r²SCAN+rVV10 run on Fr₃PaTe₈ (francium protactinium telluride) [I4̄2m, No. 121] finished: formation energy relative to the convex hull = 3 meV/atom, crystal density = 5.87 g/cm3, formation energy E_f calculated with spin–orbit coupling (SOC) = -0.851 eV/atom
r²SCAN+rVV10 run on Pb₂TcBr₈ (lead technetium bromide) [C2/m, No. 12] finished: formation energy relative to the convex hull = 31 meV/atom, cohesive energy = 3.05 eV/atom, crystal density = 5.23 g/cm3, formation energy E_f calculated with spin–orbit coupling (SOC) = -0.753 eV/atom
r²SCAN+rVV10 run on C₁₄H₁₄O₂S [Pc, No. 7] finished: formation energy relative to the convex hull = 171 meV/atom, cohesive energy = 4.96 eV/atom, crystal density = 1.45 g/cm3
DFT-r2SCAN run on In₃GaF₆ (indium gallium fluoride) [Fm3̄m, No. 225] finished: formation energy relative to the convex hull = 102 meV/atom, cohesive energy = 3.72 eV/atom, crystal density = 4.98 g/cm3
DFT-r2SCAN run on Li₂PtPoO₆ [Pnn2, No. 34] finished: formation energy relative to the convex hull = 14 meV/atom, cohesive energy = 4.02 eV/atom, crystal density = 7.64 g/cm3, formation energy E_f calculated with spin–orbit coupling (SOC) = -1.154 eV/atom
r²SCAN+rVV10 run on C₁₀H₁₀Cu₂O₁₂ [P2₁/c, No. 14] finished: formation energy relative to the convex hull = 126 meV/atom, cohesive energy = 4.97 eV/atom, crystal density = 2.26 g/cm3
r²SCAN+rVV10 run on Fr3InS3 [C2/m] finished: formation energy relative to the convex hull = 0.0 meV/atom, crystal density = 5.46 g/cm3, formation energy E_f calculated with spin–orbit coupling (SOC) = -1.261 eV/atom
r²SCAN+rVV10 run on Tl₆OSe₂ [C2/m, No. 12] finished: formation energy relative to the convex hull = 38 meV/atom, cohesive energy = 2.96 eV/atom, crystal density = 9.28 g/cm3, formation energy E_f calculated with spin–orbit coupling (SOC) = -0.402 eV/atom
r²SCAN+U+rVV10 run on Cu2GeF8 [C2/m] finished: formation energy relative to the convex hull = 86 meV/atom, crystal density = 4.60 g/cm3
DFT-r2SCAN run on TlBiCr2O8 [P-3] finished: formation energy relative to the convex hull = 0.0 meV/atom, cohesive energy = 4.48 eV/atom, crystal density = 5.23 g/cm3, formation energy E_f calculated with spin–orbit coupling (SOC) = -1.574 eV/atom
DFT-r2SCAN run on Ba₄Ta₂O₉ (barium tantalum oxide) [C2/c, No. 15] finished: formation energy relative to the convex hull = 20 meV/atom, cohesive energy = 6.52 eV/atom, crystal density = 7.02 g/cm3, formation energy E_f calculated with spin–orbit coupling (SOC) = -3.211 eV/atom
r²SCAN+rVV10 run on intermetallic Sr₃Cu [Cmcm, No. 63] finished: formation energy relative to the convex hull = 66 meV/atom, cohesive energy = 2.45 eV/atom, crystal density = 3.34 g/cm3
DFT-r2SCAN run on YCrSe₃ (yttrium chromium selenide) [Pnma, No. 62] finished: formation energy relative to the convex hull = 55 meV/atom, cohesive energy = 4.50 eV/atom, crystal density = 5.82 g/cm3
r²SCAN+rVV10 run on C₁₁H₁₁F₃N₂O₃S [P1̄, No. 2] finished: formation energy relative to the convex hull = 301 meV/atom, cohesive energy = 4.77 eV/atom, crystal density = 1.64 g/cm3
r²SCAN+U run on Rb₃Y₂PuO₆ (rubidium yttrium plutonium oxide) [C2/m, No. 12] finished: formation energy relative to the convex hull = 0.0 meV/atom, crystal density = 6.09 g/cm3
r²SCAN+rVV10 run on BaYAgSe₃ (barium yttrium silver selenide) [Cmcm, No. 63] finished: formation energy relative to the convex hull = 0.0 meV/atom, cohesive energy = 4.79 eV/atom, crystal density = 5.92 g/cm3
DFT-r2SCAN run on LiMoS2 [P-1] finished: formation energy relative to the convex hull = 12 meV/atom, cohesive energy = 4.42 eV/atom, crystal density = 4.50 g/cm3
DFT-r2SCAN run on CuAu-type CuInS₂ finished: formation energy relative to the convex hull = 0.0 meV/atom, cohesive energy = 3.69 eV/atom, crystal density = 4.74 g/cm3 [experiment: CuInS2 (chalcopyrite, I-42d): density = 4.75 g/cm³]
DFT-r2SCAN run on Sr₂Pb₂SmCu₃O₈ [P4/mmm, No. 123] (remark: 4f levels left out) finished: formation energy relative to the convex hull = 10 meV/atom, crystal density = 7.60 g/cm3, net magnetisation without the 4f contribution = 0.00 μB per formula unit, formation energy E_f calculated with spin–orbit coupling (SOC) = -1.881 eV/atom
r²SCAN+rVV10 run on K₂HgSnTe₂Se₂ [Fmm2, No. 42] finished: formation energy relative to the convex hull = 14 meV/atom, cohesive energy = 2.83 eV/atom, crystal density = 5.39 g/cm3, formation energy E_f calculated with spin–orbit coupling (SOC) = -0.773 eV/atom
r²SCAN+U run on K₃Ti₈O₁₇ (potassium titanium oxide) [Cm, No. 8] finished: formation energy relative to the convex hull = 0.0 meV/atom, crystal density = 3.55 g/cm3 [experiment: K3Ti8O17 (C2/m): density = 3.57 g/cm³ (single crystal, X-ray density, X-ray diffraction)]
r²SCAN+rVV10 run on Pr₂H₂Br₃Cl [P3m1, No. 156] (remark: 4f levels left out) finished: formation energy relative to the convex hull = 1 meV/atom, crystal density = 4.87 g/cm3
r²SCAN+rVV10 run on CsMg₄SbAs₂ [P4/mmm, No. 123] finished: formation energy relative to the convex hull = 31 meV/atom, cohesive energy = 2.86 eV/atom, crystal density = 3.67 g/cm3, formation energy E_f calculated with spin–orbit coupling (SOC) = -0.740 eV/atom
r²SCAN+rVV10 run on C₁₅H₉F₃O₂ [P2₁, No. 4] finished: formation energy relative to the convex hull = 294 meV/atom, cohesive energy = 5.32 eV/atom, crystal density = 1.57 g/cm3